Simulation summary

1. tetragonal Ba2YCu3O6 in P4/mmm: r2SCAN meta-GGA percent a-axis strain at 1% volumetric strain 0.18, axial strain ε_c (%) at a volume strain of 1% 0.64